DFT results

- rhombohedral LaAg4Al3 in R-3m: OFR2 density of states N(E) averaged over approximately E_F ± 0.2 eV 0.392 states/eV per atom
- monoclinic Pb3(AsO4)2 in P21/c: r2SCAN meta-GGA valence-band Fröhlich constant 6.36, mean energy of the longitudinal polar phonons 37 meV
- rhombohedral In2Ga3Al2Sb7 in R3m: HSE06 hybrid DFT calculated band gap 0.54 eV
- rhombohedral Rb3NpSb3Se8 in R-3m: r2SCAN+rVV10 formation energy per atom -0.95 eV atom⁻¹